{"formula": "Fe₁₃CoIr₂", "sg": "No. 123", "xc": "DFT-LDA", "remark": "doubtful: it includes the strain energy of another functional's geometry", "alloy formation enthalpy from the P4/mmm parent compounds Fe₁₃Ir₃ and Fe₁₃Co₃ [meV per atom]": -3.063}